DFT results

1. Ge5SeS4 [P21/c], (010) surface: the study of adsorption in HSE06+D4 (starting from r2SCAN+rVV10's structures) HSE06-D4 Ead of O 1.27 eV, HSE06-D4 Ead of S 0.37 eV, ΔE_O* − ΔE_S* at the HSE06-D4 level 0.897 eV